DFT results

At the r2SCAN+rVV10 level, KPbSnCl5 in C2/c, #15 shows a calculated smallest direct gap including spin–orbit coupling (SOC) of 2.79 eV.
According to GGA-PBEsol, NbMo7 in Im-3m has a Poisson's ratio (Voigt–Reuss–Hill average) of 0.296, a longitudinal sound velocity vl (polycrystalline) of 6.547 km/s, a speed of sound (shear waves, polycrystal) of 3.525 km/s and an elastic-constant Debye temperature TD of 469.2 K.
At the r2SCAN+rVV10 level, C6H18Cl2N2O2 in P-1, #2 shows a mean Bader atomic volume of carbon of 7.6 Å3, a mean Bader atomic volume of hydrogen of 4.8 Å3, a mean Bader atomic volume of oxygen of 16.2 Å3, a mean Bader atomic volume of nitrogen of 10.5 Å3 and a mean Bader atomic volume of chlorine of 35.1 Å3.
According to r2SCAN+rVV10, Tl2CdInCl5 in Immm, #71 has an energy spacing of the two uppermost valence bands of 0.38 eV.
According to r²SCAN, Sr2CuZn2P3 in P6_3/mmc, #194 has an E_above_hull of 0.0 meV/atom, an atomization energy per atom of 3.46 eV atom⁻¹ and a mass per unit volume of 4.67 g cm⁻³.
According to r2SCAN+rVV10 with HSE06 band edges, a film of hexagonal perovskite Ba5Ta4O15(0001) on hexagonal MoSe2(0001) has a valence-band offset (Ba5Ta4O15 minus MoSe2) of -0.707 eV and a conduction-band offset (Ba5Ta4O15 minus MoSe2) of 2.24 eV.
According to r²SCAN, Ni2RhSb6 in P-31m has a plasma frequency of 3.29 eV, a Fermi-surface rms average of vF of 5.56 ×10⁵ m/s, a ρ0λ product of 27.1 ×10⁻¹⁶ Ω m², a lowest plasma frequency ωp of 2.72 eV, a largest principal value of ωp of 4.21 eV and a resistivity scaling figure of merit ρλ for the best axis of 18.2 ×10⁻¹⁶ Ω m².
In experiments on CaMoO4 (I41/a), the shear modulus is 39.84 GPa (293 K, Hill average from single-crystal elastic constants), the Young's modulus is 103 GPa, the Poisson's ratio is 0.286 (tetragonal, single crystal, 298 K, Hill average of single-crystal constants, adiabatic, ultrasonic pulse), the longitudinal speed of sound is 5.634 km/s (293 K, Hill average from single-crystal elastic constants) and the transverse speed of sound is 3.06 km/s (293 K, Hill average from single-crystal elastic constants). According to rVV10, scheelite-type CaMoO4 in I41/a has a VRH shear modulus G of 39.50 GPa, a Young's modulus (Voigt–Reuss–Hill average) of 102.5 GPa, a Poisson's ratio (Voigt–Reuss–Hill average) of 0.297, a longitudinal sound velocity vl (polycrystalline) of 5.719 km/s and a speed of sound (shear waves, polycrystal) of 3.071 km/s.
At the r²SCAN level, YNiZn2 in Cmcm, #63 shows a B0 of 91 GPa.
At the r²SCAN level, Ca3AuSn2 in P4/mmm, #123 shows a total DOS at the Fermi energy calculated with SOC of 0.37 per eV per atom.
According to r2SCAN+rVV10, NaLi2I2Br in Cmc21 has an electric field gradient (EFG) Vzz at bromine nuclei of 1.78 ×10²¹ V/m², a (Vxx − Vyy)/Vzz at the Br site of 0.84, a magnitude of the Br quadrupole coupling constant of 13.3 MHz and a highest Br NQR frequency of 7.39 MHz.
At the r2SCAN+U level, PbVWO6 in C2 shows an abs(m_spin) on V (SOC) of 0.80 μ_B and a net spin magnetisation including spin-orbit coupling of 1.00 μB per formula unit.
At the HSE level, MgCd2HgTe4 in Pm (at 2 GPa) shows a lowest optical-branch frequency at the BZ center (negative for an imaginary mode) of 20.82 1/cm.
According to HSE, a (100) slab of IrF5 in C2/c, #15 (top layer F, then F and IrF, from the bulk band edges) has a valence band maximum below the vacuum level of 9.85 eV.
At the r2SCAN+U+rVV10 level, CuCo2Cl6 in C2/c, #15 shows a c-axis hole effective mass of 3.1 m0, an effective mass of holes normal to the (100) plane of 10 m0 and a hole effective mass along b of 14 m0.
According to PET-OMAD-S+D3(BJ) (machine-learned potential), Al2P2Se5S in Cm, #8 has a B0 of 28 GPa.